Calculations on monoclinic SnNi2Mg2 (C2/c, no. 15) with r²SCAN yield a CIELAB lightness L* of 80, a CIELAB red-green coordinate a* of 2, a CIELAB b* of 3 and a chroma C* of 3.
Calculations on PrPt4B (P6/mmm) with r²SCAN yield a CIELAB lightness L* of 82, a CIELAB red-green coordinate a* of -1, a CIELAB b* of 4 and a chroma C* of 4.
With r²SCAN, we obtain for Y3Ag2Ga (P-3m1) a CIELAB lightness L* of 73, a CIELAB red-green coordinate a* of 2, a CIELAB b* of 3 and a chroma C* of 3.
With r²SCAN, we obtain for tetragonal Au9CuMg2 (P4/mmm, no. 123) a CIELAB lightness L* of 82, a CIELAB red-green coordinate a* of 17, a CIELAB b* of 10 and a chroma C* of 19.
Calculations on tetragonal SnPt2Ca5 (I4/mcm, no. 140) with r²SCAN yield a CIELAB lightness L* of 76, a CIELAB red-green coordinate a* of 4, a CIELAB b* of 2 and a chroma C* of 4.
With r²SCAN, we obtain for tetragonal Sc4Ge2O (I4/mmm, no. 139) a CIELAB lightness L* of 73, a CIELAB red-green coordinate a* of -3, a CIELAB b* of 4 and a chroma C* of 5.
Calculations on orthorhombic AgMg (Pnma, no. 62) with r²SCAN yield a CIELAB lightness L* of 86, a CIELAB red-green coordinate a* of 9, a CIELAB b* of -2 and a chroma C* of 9.
With r²SCAN, we obtain for tetragonal In3Pt4Ba2Ge (P-4m2, no. 115) a CIELAB lightness L* of 82, a CIELAB red-green coordinate a* of 0.00, a CIELAB b* of 15 and a chroma C* of 15.
Calculations on monoclinic Cu9Ni3Sr (C2/m, no. 12) with r²SCAN yield a CIELAB lightness L* of 81, a CIELAB red-green coordinate a* of 1, a CIELAB b* of 2 and a chroma C* of 3.
Calculations on orthorhombic Ga5AgCa2 (Cmcm, no. 63) with r²SCAN yield a CIELAB lightness L* of 82, a CIELAB red-green coordinate a* of 2, a CIELAB b* of -1 and a chroma C* of 2.
With r²SCAN, we obtain for MgZn4Al2 (I4/mmm) a CIELAB lightness L* of 93, a CIELAB red-green coordinate a* of 0.00, a CIELAB b* of 0.00 and a chroma C* of 0.00.
Calculations on cubic BiCo6Sc12 (Im-3, no. 204) with r²SCAN yield a CIELAB lightness L* of 78, a CIELAB red-green coordinate a* of 0.00, a CIELAB b* of -1 and a chroma C* of 1.
Calculations on orthorhombic In5Ru6Ta (Cmmm, no. 65) with r²SCAN yield a CIELAB lightness L* of 74, a CIELAB red-green coordinate a* of 0.00, a CIELAB b* of -2 and a chroma C* of 2.
With r²SCAN, we obtain for orthorhombic Pt3Co (Pmmm, no. 47) a CIELAB lightness L* of 87, a CIELAB red-green coordinate a* of -1, a CIELAB b* of 3 and a chroma C* of 3.
Calculations on trigonal Zn2Au4Mg2Ba3 (P-3m1, no. 164) with r²SCAN yield a CIELAB lightness L* of 84, a CIELAB red-green coordinate a* of 0.00, a CIELAB b* of -3 and a chroma C* of 3.
Calculations on V4Ir2CN (P-3m1) with r²SCAN yield a CIELAB lightness L* of 86, a CIELAB red-green coordinate a* of -1, a CIELAB b* of 3 and a chroma C* of 3.
With r²SCAN, we obtain for rhombohedral NiCaSi2 (R-3m, no. 166) a CIELAB lightness L* of 67, a CIELAB red-green coordinate a* of 0.00, a CIELAB b* of 3 and a chroma C* of 3.
Calculations on tetragonal Ru2YbGe2 (I4/mmm, no. 139) with r²SCAN yield a CIELAB lightness L* of 72, a CIELAB red-green coordinate a* of 2, a CIELAB b* of 3 and a chroma C* of 4.
With r²SCAN, we obtain for hexagonal Ga6PdGe2 (P-62m, no. 189) a CIELAB lightness L* of 90, a CIELAB red-green coordinate a* of 0.00, a CIELAB b* of -1 and a chroma C* of 1.
With r²SCAN, we obtain for Ca3Ni2As4 (C2/m) a CIELAB lightness L* of 72, a CIELAB red-green coordinate a* of 1, a CIELAB b* of 3 and a chroma C* of 3.
Calculations on cubic InPdNiY (F-43m, no. 216) with r²SCAN yield a CIELAB lightness L* of 82, a CIELAB red-green coordinate a* of -9, a CIELAB b* of 21 and a chroma C* of 23.
Calculations on Sr2Ir3 (Cmce) with r²SCAN yield a CIELAB lightness L* of 77, a CIELAB red-green coordinate a* of 1, a CIELAB b* of 1 and a chroma C* of 1.
Calculations on tetragonal GaCrIr2 (P4/mmm, no. 123) with r²SCAN yield a CIELAB lightness L* of 78, a CIELAB red-green coordinate a* of 3, a CIELAB b* of -3 and a chroma C* of 4.
Calculations on hexagonal Hf2SbAs (P63/mmc, no. 194) with r²SCAN yield a CIELAB lightness L* of 73, a CIELAB red-green coordinate a* of 0.00, a CIELAB b* of 0.00 and a chroma C* of 0.00.
Calculations on tetragonal Ag2RbBr4 (P42/mmc, no. 131) with r²SCAN+rVV10 yield a CIELAB lightness L* of 44, a CIELAB red-green coordinate a* of 34, a CIELAB b* of 30 and a chroma C* of 45.
Calculations on tetragonal RhMoNb2 (P4/mmm, no. 123) with r²SCAN yield a CIELAB lightness L* of 85, a CIELAB red-green coordinate a* of 0.00, a CIELAB b* of 6 and a chroma C* of 6.
With r²SCAN+rVV10, we obtain for monoclinic La3PTe2 (C2/c, no. 15) a CIELAB lightness L* of 53, a CIELAB red-green coordinate a* of -7, a CIELAB b* of -8 and a chroma C* of 11.
With r²SCAN, we obtain for tetragonal SnZn3Pt4Sr2 (P-4m2, no. 115) a CIELAB lightness L* of 83, a CIELAB red-green coordinate a* of -2, a CIELAB b* of 7 and a chroma C* of 8.
With r²SCAN, we obtain for cubic RhFe4Mo (F-43m, no. 216) a CIELAB lightness L* of 83, a CIELAB red-green coordinate a* of 2, a CIELAB b* of 1 and a chroma C* of 2.
With r²SCAN, we obtain for tetragonal Au4ZrMg2Y (P4/mmm, no. 123) a CIELAB lightness L* of 73, a CIELAB red-green coordinate a* of 7, a CIELAB b* of 5 and a chroma C* of 9.
Calculations on monoclinic BiSc6Sb3As2 (C2/m, no. 12) with r²SCAN yield a CIELAB lightness L* of 71, a CIELAB red-green coordinate a* of 2, a CIELAB b* of -3 and a chroma C* of 4.
With r²SCAN, we obtain for tetragonal Au2BaGe2 (I4/mmm, no. 139) a CIELAB lightness L* of 79, a CIELAB red-green coordinate a* of 2, a CIELAB b* of 3 and a chroma C* of 4.